| formula | symmetry | case | functional | remark | result |
|---|---|---|---|---|---|
| TaNb2Au6 | R-3m | at 4 GPa | PET-MAD-S 1.6 (machine-learned potential) | - | minimum optical phonon frequency ω_min at the Γ point (imaginary modes negative) 46.23 cm-1 |
| Rb₄HCl₂Br | P2/m, no. 10 | ε_[100] = +1%, uniaxial | rev-vdW-DF2 | - | minimum optical phonon frequency ω_min at the Γ point (imaginary modes negative) 36.75 cm-1 |
| Cu-Co-Pt-Ni compound Cu₂Co₂PtNi | P4/mmm, no. 123 | - | PBEsol | - | minimum optical phonon frequency ω_min at the Γ point (imaginary modes negative) 88.91 cm-1 |
| Au-In-Ag compound AuInAg₂ | P4/mmm, no. 123 | - | PET-OMat-S (machine-learned potential) | - | minimum optical phonon frequency ω_min at the Γ point (imaginary modes negative) 56.22 cm-1 |
| InGaBAlP₄ | Pm, no. 6 | ε_[001] = -1.2%, uniaxial | PBEsol | - | minimum optical phonon frequency ω_min at the Γ point (imaginary modes negative) 57.93 cm-1 |
| lead cadmium sulfide (Pb₃CdS₄) | C2/m, no. 12 | - | PBEsol | - | minimum optical phonon frequency ω_min at the Γ point (imaginary modes negative) 50.60 cm-1 |
| Ga3P2Sb | P-4m2 | on the lattice of Al3P2Sb | PBEsol | - | minimum optical phonon frequency ω_min at the Γ point (imaginary modes negative) 42.34 cm-1 |
| BiSI | P3m1, no. 156 | - | rVV10 | - | minimum optical phonon frequency ω_min at the Γ point (imaginary modes negative) 61.25 cm-1 |
| Mn6InGaC2 | Fm-3m | +1% uniaxial strain along [001] | r²SCAN | - | minimum optical phonon frequency ω_min at the Γ point (imaginary modes negative) 102.8 cm-1 |
| GeNb₃C₃Sn | Pmm2, no. 25 | +1.5% isotropic strain within the (001) plane | rVV10 | - | minimum optical phonon frequency ω_min at the Γ point (imaginary modes negative) 39.60 cm-1 |
| Bi₂ScO₄F | C2/m, no. 12 | - | r2SCAN+D3(BJ)-ATM | - | minimum optical phonon frequency ω_min at the Γ point (imaginary modes negative) 62.11 cm-1; relative permittivity εr (electronic contribution, averaged over directions) 5.499; direction-averaged n(0) 2.345 |
| MgZn2SbS4 | I-42m | - | PET-OMat-S (machine-learned potential) | - | minimum optical phonon frequency ω_min at the Γ point (imaginary modes negative) -146.1 cm-1 |
| Rb₃ClBr₂ | P-3m1, no. 164 | - | HSE06 | - | minimum optical phonon frequency ω_min at the Γ point (imaginary modes negative) 44.33 cm-1 |
| ZrTe2 | R-3m | +1% biaxial strain in the (0001) plane, other dimensions held | rVV10 | - | minimum optical phonon frequency ω_min at the Γ point (imaginary modes negative) 92.67 cm-1 |
| ordered Mg₀.₂₅Cd₀.₅Zn₀.₂₅S | Pmm2, no. 25 | - | r²SCAN | - | minimum optical phonon frequency ω_min at the Γ point (imaginary modes negative) 50.29 cm-1; average lattice thermal conductivity at 300 K 9.716 W/mK; mean phonon thermal conductivity κph at 300 K, excluding phonon-isotope scattering 10.08 W/mK |
| ordered Mg₀.₅Hg₀.₅O | R-3m, no. 166 | - | PBEsol | - | minimum optical phonon frequency ω_min at the Γ point (imaginary modes negative) 128.5 cm-1; relative permittivity εr (electronic contribution, averaged over directions) 5.399; directionally averaged linear coefficient of thermal expansion (CTE) at 300 K 11.06 ppm/K; CTE perpendicular to c at 300 K 14.73 ppm/K; c-axis coefficient of thermal expansion (CTE) at 300 K 3.726 ppm/K; average Grüneisen parameter at 300 K 1.249 |
| zirconium niobium nitride (ZrNbN₂) | Pmma, no. 51 | - | PBEsol | - | minimum optical phonon frequency ω_min at the Γ point (imaginary modes negative) 152.3 cm-1; electron-phonon coupling parameter 0.472; electron MFP at 300 K 5.071 nm |
| Sr₄As₂HBr | R-3m, no. 166 | - | optB88-vdW | - | minimum optical phonon frequency ω_min at the Γ point (imaginary modes negative) 37.01 cm-1 |
| potassium cadmium arsenide (K₄CdAs₂) | R-3m, no. 166 | - | r²SCAN | - | minimum optical phonon frequency ω_min at the Γ point (imaginary modes negative) 36.82 cm-1; average lattice thermal conductivity at 300 K 1.100 W/mK; κL perpendicular to c at 300 K 1.155 W/mK; c-axis phonon thermal conductivity κph at T = 300 K 0.989 W/mK; mean phonon thermal conductivity κph at 300 K, excluding phonon-isotope scattering 1.103 W/mK |
| AgCuCdSiTe₄ | I-4, no. 82 | +1% isotropic strain within the (110) plane | SevenNet-l3i5 (machine-learned potential) | - | minimum optical phonon frequency ω_min at the Γ point (imaginary modes negative) 34.91 cm-1 |
| CdAsO₂Cl | P2₁/m, no. 11 | - | PBEsol | doubtful: two programs disagree under PBEsol | minimum optical phonon frequency ω_min at the Γ point (imaginary modes negative) -144.5 cm-1 |
| Ti₃S₂Te₄ | P3m1, no. 156 | under 2 GPa | r2SCAN+rVV10 | - | minimum optical phonon frequency ω_min at the Γ point (imaginary modes negative) 27.05 cm-1 |
| hcp Au | P6₃/mmc, no. 194 | - | PBEsol | - | minimum optical phonon frequency ω_min at the Γ point (imaginary modes negative) 39.45 cm-1 |
| Sr-Pt-Au compound Sr₂PtAu₃ | R-3m, no. 166 | - | r²SCAN | - | minimum optical phonon frequency ω_min at the Γ point (imaginary modes negative) 54.53 cm-1 |